compound, space group, functional, formation enthalpy [eV/atom], expt.
Cr5Sn, Cmmm, r²SCAN, 0.42, -
CaCu2Ga4Y, #38, r2SCAN+SOC, -0.50, -
Cr2Mn10Y, #63, r²SCAN, 0.04, -
orthorhombic O2W, #62, r²SCAN, -2.10, "O2W (P21/c): formation enthalpy = -560.3 kJ/mol, or -1.936 eV/atom (298 K)"
InTe8Zr4, #166, r2SCAN+rVV10, -0.95, -
AgCY3, #62, r²SCAN, -0.35, -
Co2LiO4, #10, r2SCAN+U, -1.36, -
Cl6LiMnNa2, #1, r2SCAN+U, -1.72, -